Holes in Ca3ZnON2 (P4/mmm) was studied in HSE06 + SOC, where its Seebeck coefficient at 900 K and a carrier concentration of 1e+18 cm⁻³ equals 695 uV/K, its Seebeck coefficient at 900 K and a carrier concentration of 1e+19 cm⁻³ equals 498 uV/K, its Seebeck coefficient at 900 K and a carrier concentration of 1e+20 cm⁻³ equals 301 uV/K and its Seebeck coefficient at 900 K and a carrier concentration of 1e+21 cm⁻³ equals 115 uV/K.

AuSb2 (P-3m1) was studied in r2SCAN+rVV10, where its real part of the relative permittivity at 633 nm equals -41 and its ε2 at 633 nm equals 21.

TaW2MoAs4 (Pmm2) (on the lattice of TaW2MoP4) was studied in HSE06, where its computed electronic band gap equals 0.00 eV.

GaInNb₆ (Pm3̄) was studied in r²SCAN, where its formation energy equals -0.13 eV/atom.

CuAlO(AsO4) (P21/c) was studied in r²SCAN, where its elastic stiffness constant C44 equals 32.9 GPa, its elastic stiffness constant C55 equals 34.7 GPa, its elastic stiffness constant C66 equals 44.2 GPa, its elastic stiffness constant C15 equals 7.4 GPa, its elastic stiffness constant C25 equals -14.2 GPa and its elastic stiffness constant C35 equals 10.5 GPa.

CdGa₄NiO₈ (R3m) was studied in r2SCAN+U, where its net magnetization equals 0.00 μB/atom.

Cu₇K₂S₆Zn (Cmm2) was studied in r²SCAN, where its theoretical density equals 4.61 g/cm^3, its formation energy with respect to competing phases equals 46 meV per atom, its cohesive energy per atom equals 3.57 eV/atom and its D(EF) equals 0.33 per eV per atom.

AuCu₃La₄Rh₂ (Cm) ((001) biaxial strain, ε = +2%) was studied in PET-MAD-S 1.6 (machine-learned potential), where its strain energy equals 3.386 meV per atom and its ⟨σ∥⟩ (tension positive) equals 1.080 GPa.